| Formula | Symmetry | System | Method | Remark | Result |
|---|---|---|---|---|---|
| Y₂RuNi₃ | R3̄m, No. 166 | - | PET-OMat-S (machine-learned potential) | without LO-TO splitting | ω_max(Γ) 252 cm^-1 |
| Mn₂Pt | Immm, No. 71 | - | DFT (r2SCAN) | - | crystallographic density D_x 11.50 g/cm^3; decomposition energy (negative if stable) -3 meV atom⁻¹; cohesive energy E_c 4.62 eV/atom; density of states at the Fermi energy 0.40 per eV per atom |
| melt-quenched amorphous SiTe₂S | - | - | r²SCAN+rVV10 | a learned potential made the glass; its conductivities tend to be high | 300 K min. thermal conductivity (Cahill-Pohl) 0.24 W/mK; κ_min (Cahill-Pohl, high-T limit) 0.25 W/mK; longitudinal sound velocity 2.21 km s⁻¹; transverse sound velocity 1.20 km s⁻¹ |
| L12 YPt₃ | - | (1 1 1) facet | RPA, on RPBE's structures | - | E_ads(H) from the RPA -0.73 eV; CO adsorption energy E_ads calculated within the random-phase approximation (RPA) -1.56 eV; RPA adsorption energy of H relative to that of CO 0.83 eV |
| BaLaNi₂Ge₄ | Amm2, No. 38 | - | DFT (r2SCAN) | - | reflectance at 450 nm 41 %; reflectance at 550 nm 43 %; reflectance at 633 nm 42 %; reflectance at 650 nm 42 % |
| ordered Zr₀.₅Ti₀.₅Co | Fm3̄m, No. 225 | -2.4% biaxial strain in the (111) plane | N12 | - | volume 14.2 Å³ per atom |
| KTcO₄ | P2₁/c, No. 14 | - | hybrid DFT (HSE06) | - | theoretical band gap E_g 4.99 eV |
| Ti₂CuGa₃ | Fmmm, No. 69 | - | DFT (r2SCAN) | - | ρ × λ (worst axis) 47.6 ×10⁻¹⁶ Ω m² |
| Cs₂PdF₆ | Fm3̄m, No. 225 | conduction electrons | HSE06 + SOC | - | Seebeck coefficient at room temperature and a carrier concentration of 1e+18 cm⁻³ -728 μV/K; Seebeck coefficient at room temperature and a carrier concentration of 1e+19 cm⁻³ -530 μV/K; Seebeck coefficient at room temperature and a carrier concentration of 1e+20 cm⁻³ -333 μV/K; Seebeck coefficient at room temperature and a carrier concentration of 1e+21 cm⁻³ -146 μV/K |
| Ga₅AlP₂As₄ | R3, No. 146 | - | GAM | - | lowest q = 0 optical phonon frequency ν_opt (minus sign if imaginary) 70.44 cm^-1 |
| Zr₆PtGe₂ | P6̄2m, No. 189 | - | DFT (r2SCAN) | - | volume 20.4 Å³ per atom |
| Ta3CSe3 | R-3 | - | r²SCAN+rVV10 | - | electric field gradient (EFG) V_zz at tantalum nuclei 20.7 ×10²¹ V/m²; (V_xx − V_yy)/V_zz at the Ta site 0.72; Ta quadrupolar coupling magnitude 1590 MHz; highest NQR transition frequency for Ta 322 MHz; electric field gradient (EFG) V_zz at carbon nuclei -0.24 ×10²¹ V/m²; (V_xx − V_yy)/V_zz at the C site 0.00 |
| La₄PdPt₂ | C2/m, No. 12 | - | DFT (r2SCAN) | - | free-carrier plasma energy without interband screening 2.85 eV; lowest of the three principal unscreened plasma energies 2.66 eV; position of the lowest plasmon resonance 10.71 eV; −Re(ε)/Im(ε) at a wavelength of 633 nm 0.21; solar absorptance at zero transmittance 44 %; VLT (10 nm film) 35 % |
| Mg₁₄NiFeO₁₆ | P4/mmm, No. 123 | - | r²SCAN+U | - | electric field gradient (EFG) V_zz at nickel nuclei 0.187 ×10²¹ V/m²; (V_xx − V_yy)/V_zz at the Ni site 0.00; Ni quadrupolar coupling magnitude 0.734 MHz; highest NQR transition frequency for Ni 0.367 MHz; electric field gradient (EFG) V_zz at iron nuclei 18.8 ×10²¹ V/m²; (V_xx − V_yy)/V_zz at the Fe site 0.00 |
| La₄AsTe₂Se | P2/m, No. 10 | - | r²SCAN+rVV10 | - | plasma frequency 3.06 eV; √⟨v_F²⟩ 5.00 ×10⁵ m/s; electrical resistivity times electron MFP 27.7 ×10⁻¹⁶ Ω m²; minimum plasma frequency 2.60 eV; largest principal value of ω_p 3.35 eV; electrical resistivity times electron mean free path (ρ·λ) for transport along the best axis 23.5 ×10⁻¹⁶ Ω m² |
| Sc₂InSe₄ | Cmcm, No. 63 | - | DFT (r2SCAN) | - | average Sc vibrational frequency ω_av 188 cm^-1; average In vibrational frequency ω_av 71 cm^-1; average Se vibrational frequency ω_av 129 cm^-1 |